Within BEEF-vdW, the (1 0 0) face of Ni<sub>7</sub>GaAs<sub>2</sub> in #139 (3.6 Å slab) (remark: doubtful: the cells may differ in a second way, such as a distortion that only some of them made, so their differences needn't come from the stated change) is found to have a work function of 4.83 eV.

Within PET-MAD-S 1.6 (machine-learned potential), Hf<sub>5</sub>TaAg<sub>2</sub> in #115 (ε_[001] = +1.2%, uniaxial) is found to have a volume of 19.9 Å³ per atom.

Within r2SCAN, Sr<sub>2</sub>AuGaS<sub>4</sub> in #12 (NM calculation) is found to have a volume of 25.4 Å³ per atom.

Within PBEsol, Pb3Zr2HfO9 in P3m1 is found to have a mean electron mass of 0.35 electron masses.

Within PBEsol+DMFT at 600 K, LiMn<sub>2</sub>O<sub>3</sub> in #2 (double counting: following, bands: pbesol, kelvin: 600) is found to have a magnetic ions' share of the states at the poorer edge of the gap by DMFT, taken as 0 if there is no gap or a wide band sets it of 60 %.

Within r2SCAN, SrCaO2 in P4/mmm (on the lattice of CaCdO2) is found to have a computed smallest direct gap of 3.490 eV.

SrMgRh in #62 was studied in r2SCAN, where its mean Bader basin volume (Sr) equals 19.8 Å³, its mean Bader basin volume (Mg) equals 8.9 Å³ and its mean Bader basin volume (Rh) equals 41.3 Å³.

Within r2SCAN, Zr<sub>4</sub>SiC<sub>2</sub> in #194 is found to have a density of 5.92 g/cm³, an energy above competing phases of 178 meV/atom, a cohesive energy of 6.86 eV/atom and a states at Fermi level of 0.43 per eV per atom.